Simulation summary

Nb4Sn2CN in P-3m1, #164 by r2SCAN → hyperbolic bandwidth 0.00 eV, mean imaginary part of the interband dielectric function from 800 to 2500 nm 38
Hf4RhIr2 in R-3m, #166 by r2SCAN → hyperbolic bandwidth 0.00 eV, mean imaginary part of the interband dielectric function from 800 to 2500 nm 23
Au7Bi2 in R-3m, #166 by r2SCAN → hyperbolic bandwidth 0.00 eV, mean imaginary part of the interband dielectric function from 800 to 2500 nm 49
Ba2Pd5Ag5 in Pmmm, #47 by r2SCAN → hyperbolic bandwidth 0.00 eV, mean imaginary part of the interband dielectric function from 800 to 2500 nm 15
Zr6PdAl in I4/mmm, #139 by r2SCAN → hyperbolic bandwidth 0.00 eV, mean imaginary part of the interband dielectric function from 800 to 2500 nm 51
BaPd3Al2 in P6/mmm, #191 by r2SCAN → hyperbolic bandwidth 0.00 eV, mean imaginary part of the interband dielectric function from 800 to 2500 nm 31
Sc3CoRu2Ga3 in P-62m, #189 by r2SCAN → hyperbolic bandwidth 0.00 eV, mean imaginary part of the interband dielectric function from 800 to 2500 nm 49
CaLa2Au6 in P6/mmm, #191 by r2SCAN → hyperbolic bandwidth 0.00 eV, mean imaginary part of the interband dielectric function from 800 to 2500 nm 28
Co3Ru in P-6m2, #187 by r2SCAN → hyperbolic bandwidth 0.00 eV, mean imaginary part of the interband dielectric function from 800 to 2500 nm 76
PdSnTe4 in P2/m by r²SCAN+rVV10 → hyperbolic bandwidth 0.00 eV, mean imaginary part of the interband dielectric function from 800 to 2500 nm 59
Mg2Cu9In in R-3m, #166 by r2SCAN → hyperbolic bandwidth 0.00 eV, mean imaginary part of the interband dielectric function from 800 to 2500 nm 33
Hf5Al3N in P6_3/mcm, #193 by r2SCAN → hyperbolic bandwidth 0.00 eV, mean imaginary part of the interband dielectric function from 800 to 2500 nm 30
Mg3Pt2Zn in Cmmm, #65 by r2SCAN → hyperbolic bandwidth 0.00 eV, mean imaginary part of the interband dielectric function from 800 to 2500 nm 49
SrZnC in C2/m by r2SCAN → hyperbolic bandwidth 0.64 eV, mean imaginary part of the interband dielectric function from 800 to 2500 nm 8.9
ScMgZn2 in Cmcm by r2SCAN → hyperbolic bandwidth 0.00 eV, mean imaginary part of the interband dielectric function from 800 to 2500 nm 35
Mg5IrAu in P4/mmm, #123 by r2SCAN → hyperbolic bandwidth 0.00 eV, mean imaginary part of the interband dielectric function from 800 to 2500 nm 32